DFT results

## La2RuGa2 (space group C2/m)
r²SCAN results
elastic constant (C44): 37.0 GPa
elastic constant (C55): 22.2 GPa
elastic constant (C66): 22.5 GPa
elastic constant (C15): -4.7 GPa
elastic constant (C25): 1.9 GPa
elastic constant (C35): 16.3 GPa

## Li3VO4·6H2O (space group R3)
r²SCAN results
elastic constant (C15): 2.8 GPa

## BaMgZnSi2 (space group I-4m2)
r²SCAN results
elastic constant (C11): 113 GPa
elastic constant (C12): 32.0 GPa
elastic constant (C13): 34.4 GPa
elastic constant (C33): 103 GPa
elastic constant (C44): 53.6 GPa
elastic constant (C66): 45.7 GPa

## TaNb6W (space group P4/mmm)
r²SCAN results
elastic constant (C11): 236 GPa
elastic constant (C12): 191 GPa
elastic constant (C13): 150 GPa
elastic constant (C33): 274 GPa
elastic constant (C44): 21.4 GPa
elastic constant (C66): 62.0 GPa

## Ba2IrCuGa6 (space group R-3m)
r²SCAN results
elastic constant (C11): 129 GPa
elastic constant (C12): 55.9 GPa
elastic constant (C13): 41.8 GPa
elastic constant (C33): 108 GPa
elastic constant (C44): 32.6 GPa
elastic constant (C14): -18.1 GPa

## Ti8C3N4 (space group C2/m)
r²SCAN results
elastic constant (C46): 0.9 GPa

## Rb3Sn2(SO4)2Cl3 (space group C2/m)
r²SCAN results
elastic constant (C46): 1.2 GPa

## SrLa2Fe2O7 (space group I4mm)
r2SCAN+U results
elastic constant (C11): 276 GPa
elastic constant (C12): 95.3 GPa
elastic constant (C13): 111 GPa
elastic constant (C33): 265 GPa
elastic constant (C44): 82.2 GPa
elastic constant (C66): 84.3 GPa

## titanite-type CaGe2O5 (space group C2/c)
r²SCAN results
remark: elastically unstable
elastic constant (C11): 207 GPa
elastic constant (C12): 83.5 GPa
elastic constant (C13): 75.9 GPa
elastic constant (C22): 311 GPa
elastic constant (C23): 101 GPa
elastic constant (C33): 284 GPa

## In2AlCrSe6 (space group C2/c)
r²SCAN results
elastic constant (C46): 6.1 GPa

## MnHfSnO6 (space group P4_2nm)
r2SCAN+U and HSE06 results
elastic constant (C11): 284 GPa
elastic constant (C12): 193 GPa
elastic constant (C13): 152 GPa
elastic constant (C33): 449 GPa
elastic constant (C44): 111 GPa
elastic constant (C66): 215 GPa

## La(CN2)F (space group P2_1/m)
r²SCAN results
elastic constant (C11): 176 GPa
elastic constant (C12): 80.2 GPa
elastic constant (C13): 70.8 GPa
elastic constant (C22): 154 GPa
elastic constant (C23): 66.1 GPa
elastic constant (C33): 134 GPa

## Er10Ru10C19 (space group Cm)
r²SCAN results
elastic constant (C11): 434 GPa
elastic constant (C12): 111 GPa
elastic constant (C13): 153 GPa
elastic constant (C22): 307 GPa
elastic constant (C23): 110 GPa
elastic constant (C33): 363 GPa

## Ti4NbIr5 (space group P4/mmm)
r²SCAN results
elastic constant (C11): 424 GPa
elastic constant (C12): 128 GPa
elastic constant (C13): 190 GPa
elastic constant (C33): 390 GPa
elastic constant (C44): 90.9 GPa
elastic constant (C66): 69.1 GPa

## CuCdVO4 (space group Cmcm)
r²SCAN results
elastic constant (C11): 173 GPa
elastic constant (C12): 67.6 GPa
elastic constant (C13): 88.9 GPa
elastic constant (C22): 139 GPa
elastic constant (C23): 96.2 GPa
elastic constant (C33): 283 GPa

## Ni3P (space group P42/n)
r²SCAN results
elastic constant (C11): 271 GPa
elastic constant (C12): 200 GPa
elastic constant (C13): 186 GPa
elastic constant (C33): 294 GPa
elastic constant (C44): 71.9 GPa
elastic constant (C66): 76.0 GPa